Computed values

DFT (r2SCAN) run on Ni15CoGe4 (P4/mmm) finished: states at the Fermi level per eV per atom of its element (Co 3d) = 0.59, states at the Fermi level per eV per atom of its element (Ni 3d) = 0.63, states at the Fermi level per eV per atom of its element (Ge 4s) = 0.013, states at the Fermi level per eV per atom of its element (Ge 4p) = 0.091
DFT (r2SCAN) run on In5Rh2La4 (P2/m) finished: states at the Fermi level per eV per atom of its element (La 5d) = 0.59, states at the Fermi level per eV per atom of its element (La 4f) = 0.087, states at the Fermi level per eV per atom of its element (Rh 4d) = 0.28, states at the Fermi level per eV per atom of its element (In 5s) = 0.047, states at the Fermi level per eV per atom of its element (In 5p) = 0.51
DFT (r2SCAN) run on Au2Pt (I4/mmm) finished: states at the Fermi level per eV per atom of its element (Pt 5d) = 0.54, states at the Fermi level per eV per atom of its element (Au 5d) = 0.13
r2SCAN+rVV10 run on Bi5In4 (C2/m) finished: states at the Fermi level per eV per atom of its element (In 5s) = 0.094, states at the Fermi level per eV per atom of its element (In 5p) = 0.38, states at the Fermi level per eV per atom of its element (Bi 6s) = 0.044, states at the Fermi level per eV per atom of its element (Bi 6p) = 0.54